DFT results

Crystal  Space group  Functional  Crystal density [g/cm³]  ΔE vs. competing phases [meV per atom]  Atomisation energy per atom [eV/atom]  Electronic density of states at the Fermi level N(E_F) [per eV per atom]
hexagonal yttrium manganese aluminum germanide YMn₃AlGe  P6̄m2  DFT (r2SCAN)  5.52  153  3.87  0.52